Computed values

According to r²SCAN+rVV10, Cs$_3$Ca$_2$Br$_7$ [I4/mmm, #139] has a volume of the unit cell of 923.0 Å³, a number of atoms in the cell of 24 and a volume per atom of 38.46 Å³. At the DFT (PBEsol) level, ZrIrCuAl [P4$_2$/mmc, #131] shows a volume of the unit cell (Z = 2) of 122.9 Å³. According to EAM (force field), Au5Cu [P-62m] has a volume of the unit cell (Z = 1) of 97.28 Å³ and a volume per atom of 16.21 Å³. At the DFT (r2SCAN) level, Sc$_3$MgAg$_4$ [P4/mmm, #123] shows a volume of the unit cell (Z = 1) of 156.1 Å³. According to MACE-MPA-0 (machine-learned potential), ScInN$_2$ [R$\bar{3}$m, #166] has a volume of the unit cell (hexagonal axes) of 295.6 Å³, a number of formula units Z of 6 and a volume per atom of 12.32 Å³. According to DFT (r2SCAN), TiAgAu [Pnma, #62] has a volume of the unit cell (12 atoms) of 202.3 Å³. According to DFT (r2SCAN), AuNi$_2$In [F222, #22] has a volume of the unit cell (16 atoms) of 231.2 Å³ and a volume per atom of 14.45 Å³. At the DFT (PBE) level, MgIrPdAl [F$\bar{4}$3m, #216] shows a volume of the unit cell (Z = 4) of 234.6 Å³. According to r²SCAN+rVV10, Hg$_7$Cd$_8$PtSe$_8$S$_8$ [P1, #1] has a volume of the unit cell (32 atoms) of 846.7 Å³ and a volume per atom of 26.46 Å³. According to PET-OMAD-S (machine-learned potential), Pd3In [Pm-3m] has a volume of the unit cell of 62.55 Å³ and a number of atoms in the cell of 4. At the r²SCAN+D4 level, Hg$_2$Cu$_3$S$_5$ [R3m, #160] shows a volume of the unit cell (hexagonal axes) of 597.9 Å³, a number of atoms in the cell of 30 and a volume per atom of 19.93 Å³. According to r²SCANh, Cu2HgSnSeS3 [Cm] has a volume of the unit cell (Z = 2) of 352.8 Å³. According to DFT (r2SCAN), Mn2Fe5 [P-1] has a volume of the unit cell (14 atoms) of 173.3 Å³. According to DFT (PBEsol), AuSn2Sb [R3m] has a volume of the unit cell (hexagonal axes) of 309.5 Å³ and a number of atoms in the cell of 12. According to PET-OMAD-S (machine-learned potential), Sr$_2$Zn$_2$Sb$_2$O [P6$_3$/mmc, #194] has a volume of the unit cell of 329.2 Å³ and a number of atoms in the cell of 14. According to TM, Zn$_3$Ir [I4/mmm, #139] has a volume of the unit cell (8 atoms) of 107.2 Å³. At the DFT (PBEsol) level, Mn$_2$FeGe [F$\bar{4}$3m, #216] (remark: doubtful) shows a volume of the unit cell (16 atoms) of 178.7 Å³ and a volume per atom of 11.17 Å³. According to DFT (PBE), SmSF [P4/nmm] has a volume of the unit cell of 105.1 Å³ and a number of atoms in the cell of 6. According to DFT (r2SCAN), WO$_3$ (tungstia) [R3c, #161] has a volume of the unit cell (hexagonal axes) of 323.5 Å³ and a number of formula units Z of 6. At the r²SCAN+D3(BJ) level, Ga3Al2P2Sb3 [R3m] shows a volume of the unit cell (hexagonal axes, 30 atoms) of 748.2 Å³. According to MACE-MPA-0 (machine-learned potential), SnGeTe$_2$ [R$\bar{3}$m, #166] has a volume of the unit cell (hexagonal axes) of 357.1 Å³ and a number of formula units Z of 3. According to r²SCAN+D3(BJ), CuO$_2$ (copper dioxide) [Cmcm, #63] has a volume of the unit cell (Z = 4) of 108.9 Å³. At the DFT (r2SCAN) level, Mg$_5$Rh$_6$Sn [Cmmm, #65] shows a volume of the unit cell (Z = 2) of 360.0 Å³. According to DFT (r2SCAN), HfTaW$_2$C [P4/mmm, #123] has a volume of the unit cell of 76.80 Å³ and a number of formula units Z of 1.